Calculated properties

When tetragonal Cd2Te3Zn in I-4m2 is calculated with PET-MAD-S 1.6 (machine-learned potential), the unit cell volume (12 atoms) is 394.1 Å³ and the volume per atom is 32.84 Å³.